Fr2PCl5 in I4mm
functional: r²SCAN+rVV10 shifted to the HSE06 gap
onset of direct absorption at 1 per μm: 4.11 eV
theoretical onset above band gap: 0.17 eV
onset of direct absorption at 10 per μm: 4.17 eV
direct absorption at 589 nm: 0.00 per μm
efficiency of an ideal solar cell 0.5 μm thick by direct absorption: 0.0 %

Ba2In6Sn in P-3m1
functional: r²SCAN
elastic constant (C11): 61.8 GPa
elastic constant (C12): 26.1 GPa
elastic constant (C13): 26.2 GPa
elastic constant (C33): 66.1 GPa
elastic constant (C44): 20.9 GPa
elastic constant (C14): -2.4 GPa

RuAl(100)/Ba2SnO4(001)
functional: r²SCAN+rVV10
remark: this method failed a lab check: work of separation
work of separation: 1.38 J/m²

cinnabar-type HgTe, (11-20) biaxial strain, ε = +2%
functional: AM05
remark: doubtful: it relaxed to a cell whose proportions differ from the given one's by over 8%
energy relative to the unstrained cell: 5.405 meV/atom
mean in-plane stress, positive in tension: 1.516 GPa